Task: estimate the r²SCAN+rVV10 result for RbAuI2 (space group No. 121).
Answer: volume 39.8 Å³ per atom